According to HSE06 hybrid DFT, AlTaSe4 (space group P2/c) has a calculated band gap of 0.00 eV. According to r2SCAN meta-GGA, the (012) facet of SrCaBiTaO6 (space group No. 4) has a surface energy of 1.02 J/m². At the r2SCAN+rVV10 level, RhZrTe2 (space group P21/c) shows an electrons per atom (filled shells, Te 5p) of 4.2 and a band centre from the Fermi level (filled shells, Te 5p) of -3.08 eV. At the r2SCAN meta-GGA level, LaAlTeO6 (space group No. 163) (remark: without LO-TO splitting) shows a top optical phonon of 779 cm⁻¹. According to r2SCAN meta-GGA, intermetallic Na2Sr2Tl (space group No. 139) has a mean Bader basin volume (Na) of 30.9 Å³, a mean Bader basin volume (Sr) of 31.3 Å³ and a mean Bader basin volume (Tl) of 72.6 Å³. At the r2SCAN meta-GGA level, the zinc indium nitride Zn2InN (space group No. 166) shows a volume of 16.3 Å³ per atom. At the r2SCAN+rVV10 level, the rubidium copper palladium sulfide Rb2CuPd2S4 (space group No. 69) shows an energy of formation of -0.78 eV per atom. At the HSE06 hybrid DFT level, the barium scandium ruthenium oxide Ba2ScRuO6 (space group No. 225) shows a calculated band gap of 2.00 eV. At the r2SCAN+rVV10 level, C2H4CdN8O2 (space group P-1) shows an electrons per atom (filled shells, N 2p) of 3.3, a band centre from the valence band top (filled shells, N 2p) of -4.06 eV, an electrons per atom (filled shells, H 1s) of 0.4 and a band centre from the valence band top (filled shells, H 1s) of -7.14 eV. At the r2SCAN meta-GGA level, the (100) surface of PuGa6 (space group P4/nbm) (ending in half a plane of PuGa2 over 2 Ga) shows an outer atoms move out from slab middle (Ga) of -0.02 Å and an outer atoms move out from slab middle (Pu) of -0.15 Å. According to r2SCAN meta-GGA, intermetallic NbV2Ga2 (space group No. 127) has a plasma frequency of 2.84 eV, a rms Fermi velocity of 3.17 ×10⁵ m/s, a resistivity times mean free path of 20.6 ×10⁻¹⁶ Ω m², a lowest plasma frequency of 2.21 eV, a highest plasma frequency of 3.79 eV and a resistivity times mean free path along best axis of 12.1 ×10⁻¹⁶ Ω m². According to r2SCAN+rVV10, BiAlTeO6 (space group No. 163) has a mean surface energy of the equilibrium shape of 1.12 J/m², a share of the equilibrium shape on its main form of face of 62 %, a flatness of the equilibrium shape of 1.22, an elongation of the equilibrium shape of 1, a sphericity of the equilibrium shape of 0.937 and a formation energy of a 5 nm particle of -1.788 eV per atom.